r²SCAN gives TaFeNiPt [Pmmm] a magnetic moment of 0.00 μB/formula unit.
r²SCAN gives Ba₂CrWO₆ [Fm3̄m] a total spin moment per formula unit of 2.0 μB.
r²SCAN gives Zr2ON2 [Ibca] a total magnetic moment of 0.00 μB per formula unit.
DFT-LDA gives HfMoTi₂O₈ [C222] (remark: another spin order may be lower) a net moment of 1.72 μB/formula unit.
r²SCAN+rVV10 gives CuC2S2O6F6 [P-1] a total magnetic moment per formula unit of 0.00 μB.
r²SCAN+rVV10 gives MnFeF₄ [I4₁md] a net moment per formula unit of 0.00 μB.
r²SCAN+U predicts that SrNi₄O₈ [R3̄m] has a net moment of 0.00 μB/formula unit.
r²SCAN predicts that ScMg₆Zr [P4/mmm] has a total spin moment per formula unit of 0.00 μB.
r²SCAN gives W2CoNiSi2 [P21/m] a total magnetic moment per formula unit of 0.00 μB.
r²SCAN gives CaSbO₂I [Cmcm] a total spin moment of 0.00 μB per formula unit.
r²SCAN predicts that SrCuSi [P2₁3] has a net moment per formula unit of 0.00 μB.
r²SCAN gives MgB₂C₂ [Pnma] a magnetic moment of 0.00 μB/formula unit.
GGA-PBEsol gives Sr₁₅AcCr₁₅AtO₆₄ [P1] a magnetic moment of 0.00 μB per formula unit.
r²SCAN predicts that TaV₂O₆ [P4₂/mnm] has a net moment of 3.00 μB per formula unit.
r²SCAN+D4 predicts that Y₆(NH₂)₂As₅ [C2/m] has a total spin moment per formula unit of 0.00 μB.
GGA-PBE predicts that SrAu₂Si₂ [I4/mmm] has a total spin moment of 0.00 μB per formula unit.
r²SCAN gives MnRhRuO₆ [P4₂nm] a magnetic moment per formula unit of 2.00 μB.
r²SCAN gives CrIr₅ [Cmmm] a net magnetic moment of 1.08 μB per formula unit.
GGA-PBEsol gives Ti₂Te [Pnma] a net moment per formula unit of 0.00 μB.
OFR2 gives CdMn₂ZrO₆ [R3] (remark: another spin order may be lower) a total spin moment per formula unit of 8.0 μB.
r²SCAN predicts that Sr5Pb4 [Pnma] has a total magnetic moment per formula unit of 0.87 μB.
r²SCAN+rVV10 predicts that Li₂CrCl₆ [P3̄1m] has a total magnetic moment per formula unit of 2.00 μB.
r²SCAN+rVV10 predicts that Ag3PtBr2Cl6 [C2/m] has a total magnetic moment of 0.00 μB/formula unit.
GGA-PBE predicts that CrMn₂ScN [P4/mmm] (remark: another spin order may be lower) has a net magnetic moment per formula unit of 3.45 μB.